Simulation summary

Within DFT-r2SCAN, GaAgLa2 [P4/mmm, No. 123] is found to have a cell volume V of 109.9 Å³ and a number of atoms in the cell of 4.
PbCsBr3 [Amm2, No. 38] was studied in PET-OMAD-S (machine-learned potential), where its unit-cell volume equals 782.8 Å³ and its number of atoms in the cell equals 20.
RhIrMoAl [Pmmm, No. 47] was studied in DFT-PBEsol, where its conventional cell volume equals 56.97 Å³, its number of formula units Z equals 1 and its volume per atom equals 14.24 Å³.
AlGa5P6 [R3, No. 146] was studied in r2SCAN+rVV10, where its unit cell volume (hexagonal axes, Z = 3) equals 725.6 Å³ and its volume per atom equals 20.16 Å³.
Within DFT-r2SCAN, scheelite-type BaWO4 [I41/a] is found to have a volume of the unit cell (24 atoms) of 404.6 Å³.
Ti2PN [P4/mmm, No. 123] was studied in MACE-MPA-0 (machine-learned potential), where its unit cell volume equals 49.40 Å³ and its number of formula units Z equals 1.
C30H2F20O4Pt [P-1, No. 2] was studied in r2SCAN+rVV10, where its unit cell volume (Z = 1) equals 668.0 Å³.
Al4Ni14Co26PrLiB12 [R3m, No. 160] was studied in DFT-r2SCAN, where its volume of the conventional unit cell (hexagonal axes) equals 1731 Å³, its number of formula units Z equals 3 and its volume per atom equals 9.950 Å³.
Zn2Co2Ge [P-3m1, No. 164] was studied in DFT-PBEsol, where its unit cell volume (5 atoms) equals 65.71 Å³.
In2NBi [P4/nmm] was studied in DFT-PBEsol, where its conventional cell volume equals 171.8 Å³ and its number of formula units Z equals 2.
PbZnP2 [I-42d, No. 122] was studied in WC, where its unit-cell volume equals 380.2 Å³ and its number of atoms in the cell equals 16.
Within DFT-PBEsol, Ni3Pt2Fe5 [P4/mmm, No. 123] is found to have a volume of the unit cell of 119.1 Å³ and a number of formula units Z of 1.
Within DFT-r2SCAN, Ag2CuGaF6 [C2/m] is found to have a cell volume (20 atoms) of 270.6 Å³.
Within r2SCANh, B1 InN is found to have a unit cell volume of 99.76 Å³, a number of atoms in the cell of 8 and a volume per atom of 12.47 Å³.
Within DFT-r2SCAN, PtPd9La3B2 [P-3m1, No. 164] is found to have a cell volume (Z = 1) of 272.6 Å³.
Within optB88-vdW, ZrNb2IrSi4 [Pm] is found to have a volume of the conventional unit cell (Z = 1) of 126.9 Å³.